DFT results

Zr2FeZn in P4/mmm by PBEsol+SOC -> magnetic moment 0.45 μB/formula unit
NbTcBe4 in F-43m by r2SCAN meta-GGA -> net magnetic moment 0.00 μB per formula unit
BaSrNiWO6 in F-43m by r2SCAN+U -> magnetic moment 0.00 μB/formula unit
Y3Pd in Pnma by r2SCAN meta-GGA -> total spin moment 0.69 μB/formula unit
Mn2NbO3(PO4) in Cm by r2SCAN+U -> net moment per formula unit 0.00 μB
beta-gallium monoselenide in P6_3/mmc by vdW-DF-cx -> total magnetization per formula unit 0.00 μB
Cu3Au-type PtNi3 by r2SCAN meta-GGA -> total spin moment per formula unit 2.77 μB
Li2Ag3 in I4/mmm by r2SCAN meta-GGA -> net moment per formula unit 0.00 μB